Q: What does r²SCAN give for ScB$_{2}$C (Pbam)?
A: The mean net atomic charge of Sc from Bader analysis is 1.69 e, the mean net atomic charge of B from Bader analysis is 0.43 e and the mean net atomic charge of C from Bader analysis is -2.55 e.

Task: estimate the r2SCAN+rVV10 result for C$_{26}$H$_{16}$N$_{4}$O$_{4}$ (P$\bar{1}$).
Answer: number of electrons in occupied 2p states per C atom 2.6, mean energy of the filled carbon 2p states measured from the valence band edge -4.93 eV, number of electrons in occupied 1s states per H atom 0.7, mean energy of the filled hydrogen 1s states measured from the valence band edge -5.44 eV, number of electrons in occupied 2p states per O atom 4.6 and mean energy of the filled oxygen 2p states measured from the valence band edge -3.20 eV

Task: estimate the r²SCAN result for Y3Ir2In4 (P-6).
Answer: bulk modulus B 94 GPa

Q: What does r2SCAN+rVV10 give for a Ru(10$\bar{1}$1)/InGaN$_{2}$(010) [wurtzite (10-10)] junction?
A: The closest atomic contact across the interface is 2.09 Å and the interface dipole is 0.94 eV.

Q: What does r²SCAN give for CaPd$_{2}$In$_{5}$ (Immm)?
A: The electronic DOS at the Fermi energy is 0.31 per eV per atom.

When BaO2 (I4/mmm) is measured, the refractive index is 1.85 (at 589 nm, greatest principal value).
Q: What does G0W0+BSE give for CaC2-type barium dioxide?
A: The exciton binding energy (lowest direct state) is 0.901 eV and the n at 589 nm including e–h interaction is 1.890.

Task: estimate the r²SCAN result for MnPdPtO$_{6}$ (P$\bar{3}$1c).
Answer: E$_{hull}$ 139 meV/atom, cohesive energy 4.24 eV per atom, ρ 8.36 g/cm³ and formation energy per atom including spin-orbit coupling -0.910 eV per atom

Task: estimate the r²SCAN result for a neutral vacancy on the gallium sublattice ($\mathrm{V_{Ga}}$) in CaRuGa$_{2}$ (Pnma) (Ga-rich).
Answer: formation energy before relaxation 2.36 eV and ΔM$_{net}$ 0.0 Bohr magnetons